rhombohedral Ge2HfSn in R3m, No. 160 / MACE-MPA-0 (machine-learned potential) / unit cell volume (hexagonal axes) 346.7 Å³ / number of formula units Z 3 / volume per atom 28.90 Å³